We ran DFT-r2SCAN on monoclinic Y₅TiAs₆ in C2/m, #12 and found that its colour CIELAB (L*) is 69, its colour CIELAB (a*) is 1, its colour CIELAB (b*) is -1 and its colour CIELAB (C*) is 1.
We ran DFT-r2SCAN on orthorhombic La₅ON₄ in Immm, #71 and found that its colour CIELAB (L*) is 51, its colour CIELAB (a*) is -2, its colour CIELAB (b*) is -1 and its colour CIELAB (C*) is 2.
We ran DFT-r2SCAN on tetragonal Ta₅Ir₄Pd in P4/mmm, #123 and found that its colour CIELAB (L*) is 75, its colour CIELAB (a*) is -2, its colour CIELAB (b*) is -6 and its colour CIELAB (C*) is 6.
When orthorhombic AuSn₃Sb₂ in Immm, #71 is calculated with r2SCAN+rVV10, the colour CIELAB (L*) is 92, the colour CIELAB (a*) is 0.00, the colour CIELAB (b*) is 0.00 and the colour CIELAB (C*) is 0.00.
We ran DFT-r2SCAN on tetragonal VCoIr₂ in P4/mmm, #123 and found that its colour CIELAB (L*) is 86, its colour CIELAB (a*) is 0.00, its colour CIELAB (b*) is -1 and its colour CIELAB (C*) is 1.
When monoclinic NbNi₂S₃ in P2₁/m, #11 is calculated with r2SCAN+rVV10, the colour CIELAB (L*) is 68, the colour CIELAB (a*) is -1, the colour CIELAB (b*) is 0.00 and the colour CIELAB (C*) is 1.
When tetragonal Pd₄Ag₄Au in I4/mmm, #139 is calculated with DFT-r2SCAN, the colour CIELAB (L*) is 81, the colour CIELAB (a*) is 0.00, the colour CIELAB (b*) is 5 and the colour CIELAB (C*) is 5.
When LaPdZn2Si in Imm2 is calculated with DFT-r2SCAN, the colour CIELAB (L*) is 77, the colour CIELAB (a*) is 1, the colour CIELAB (b*) is 5 and the colour CIELAB (C*) is 5.
When orthorhombic V₁₃W₃ in Amm2, #38 is calculated with DFT-r2SCAN, the colour CIELAB (L*) is 79, the colour CIELAB (a*) is -2, the colour CIELAB (b*) is 1 and the colour CIELAB (C*) is 2.
We ran DFT-r2SCAN on TiNi in Pnma and found that its colour CIELAB (L*) is 77, its colour CIELAB (a*) is 0.00, its colour CIELAB (b*) is 0.00 and its colour CIELAB (C*) is 0.00.
When orthorhombic ZrVB₃ in Cmcm, #63 is calculated with DFT-r2SCAN, the colour CIELAB (L*) is 76, the colour CIELAB (a*) is 2, the colour CIELAB (b*) is 0.00 and the colour CIELAB (C*) is 2.
We ran DFT-r2SCAN on MgAgZn in P-6m2 and found that its colour CIELAB (L*) is 86, its colour CIELAB (a*) is 0.00, its colour CIELAB (b*) is -5 and its colour CIELAB (C*) is 5.
We ran r2SCAN+rVV10 on Ba2SrIn2Sb4 in C2/m and found that its colour CIELAB (L*) is 70, its colour CIELAB (a*) is -1, its colour CIELAB (b*) is -2 and its colour CIELAB (C*) is 2.
We ran DFT-r2SCAN on Ca2MgSn9 in P4/mmm and found that its colour CIELAB (L*) is 94, its colour CIELAB (a*) is -1, its colour CIELAB (b*) is 3 and its colour CIELAB (C*) is 3.
We ran DFT-r2SCAN on tetragonal SrMgInGe₂ in I4̄m2, #119 and found that its colour CIELAB (L*) is 77, its colour CIELAB (a*) is 0.00, its colour CIELAB (b*) is -4 and its colour CIELAB (C*) is 4.
When tetragonal BaFeSi₃ in I4mm, #107 is calculated with DFT-r2SCAN, the colour CIELAB (L*) is 74, the colour CIELAB (a*) is 1, the colour CIELAB (b*) is -4 and the colour CIELAB (C*) is 4.